TaVO5 (space group Pnma) by r2SCAN meta-GGA → volume of the unit cell 460.6 Å³, number of atoms in the cell 28
AuAg2PdIn (space group R3m) by SevenNet-l3i5 (machine-learned potential) → conventional cell volume (hexagonal axes) 278.1 Å³, number of atoms in the cell 15
TiMoRu₃Co₃ (space group P4̄m2, no. 115) by GGA-PBEsol → cell volume V 99.87 Å³, number of atoms in the cell 8
Os₂P (space group Fm3̄m, no. 225) by GGA-PBE → cell volume V 174.1 Å³, number of formula units Z 4, volume per atom 14.51 Å³
YGaO₃ (space group R3̄c, no. 167) by r2SCAN meta-GGA → conventional cell volume (hexagonal axes, Z = 6) 328.7 Å³, volume per atom 10.96 Å³
AuInSn (space group P42/mmc) by HSE06 hybrid DFT → volume of the unit cell 147.0 Å³, number of atoms in the cell 6
ordered In₀.₅Ga₀.₅Sb₀.₂₅As₀.₇₅ (space group R3m, no. 160) by GGA-PBE → volume of the unit cell (hexagonal axes) 680.4 Å³, number of atoms in the cell 24
TiNbCu4 (space group Amm2) by GGA-PBEsol → cell volume (12 atoms) 158.9 Å³
Zn₂SeS (space group P6₃mc, no. 186) by GGA-PBEsol → unit cell volume 166.4 Å³, number of formula units Z 2, volume per atom 20.80 Å³
indium(II) selenide (space group I4̄2d, no. 122) by r2SCAN+rVV10 → unit cell volume 473.8 Å³, number of formula units Z 8, volume per atom 29.61 Å³
Cu₂CdGeS₂Se₂ (space group Fmm2, no. 42) by GGA-PBEsol → unit cell volume 672.7 Å³, number of atoms in the cell 32, volume per atom 21.02 Å³
GaGeSb (space group R3̄m, no. 166) by r2SCAN meta-GGA → volume of the conventional unit cell (hexagonal axes) 484.7 Å³, number of atoms in the cell 18, volume per atom 26.93 Å³
Pb2O3 (space group P21/c) by PET-MAD-S 1.6 (machine-learned potential) → unit cell volume 313.3 Å³, number of atoms in the cell 20
La₂ZnCd₂Ga₂ (space group Cm, no. 8) by HSE12 → cell volume V 334.5 Å³, number of formula units Z 2
η-TiNi₃ (space group P6₃/mmc, no. 194) by LAK → unit-cell volume 191.0 Å³, number of formula units Z 4
ordered Ta₀.₂₅Nb₀.₇₅C (space group Pm3̄m, no. 221) by r2SCAN meta-GGA → volume of the unit cell 89.70 Å³, number of atoms in the cell 8, volume per atom 11.21 Å³
Ca2Pd2Sn3Ge (space group Cm) by GGA-PBEsol → volume of the conventional unit cell 346.4 Å³, number of atoms in the cell 16, volume per atom 21.65 Å³
SrPdO3 (space group C2/m) by r2SCAN+D3(BJ)-ATM → cell volume 268.6 Å³, number of formula units Z 4
ordered Ba₀.₅Ca₀.₅Mg₂Bi₂ (space group P2/m, no. 10) by PET-OMat-S (machine-learned potential) → cell volume (10 atoms) 330.7 Å³
anatase-type SnO2 (space group I41/amd) by SevenNet-0 (machine-learned potential) → volume of the conventional unit cell (Z = 4) 170.9 Å³, volume per atom 14.24 Å³
Th₂BC (space group Cmcm, no. 63) by r2SCAN meta-GGA → cell volume V (16 atoms) 304.6 Å³, volume per atom 19.04 Å³
C₁₈H₃₄B₂FeN₂ (space group P1̄, no. 2) by r2SCAN+rVV10 → conventional cell volume (57 atoms) 459.4 Å³, volume per atom 8.060 Å³
β-NaFeO2-type lithium iron dioxide by r2SCAN+U → unit cell volume (16 atoms) 176.6 Å³, volume per atom 11.04 Å³
BaSnS₃ (space group P6₃/mmc, no. 194) by PET-OMat-S (machine-learned potential) → unit cell volume 267.7 Å³, number of atoms in the cell 10, volume per atom 26.77 Å³